DFT results

Cu3P8S6Cl3 (Pnma) was studied in hybrid DFT (HSE06), where its calculated least direct gap equals 3.00 eV and its calculated band gap with spin-orbit coupling equals 2.95 eV.
Within r2SCAN+rVV10, AcHBrCl (R3m) is found to have a field gradient Vzz (Br) of 1.21 ×10²¹ V/m², a field gradient's asymmetry (Br) of 0.00, a quadrupole coupling size (Br) of 9.01 MHz, a highest NQR line (Br) of 4.50 MHz, a field gradient Vzz (Cl) of -0.67 ×10²¹ V/m² and a field gradient's asymmetry (Cl) of 0.00.
CoAl6Si2 (P-62m) was studied in DFT (r2SCAN), where its mean Bader charge (Co) equals -4.53 e, its mean Bader charge (Al) equals 1.61 e and its mean Bader charge (Si) equals -2.56 e.
Within r2SCAN+rVV10 shifted to the HSE06 gap, Cs4ErY3Se8 (R-3m) (remark: 4f levels left out) is found to have a calculated onset above band gap of 0.72 eV, an onset of direct absorption at 10 per μm of 3.44 eV, a direct absorption at 589 nm of 0.00 per μm and an efficiency of an ideal solar cell 0.5 μm thick by direct absorption of 1.6 %.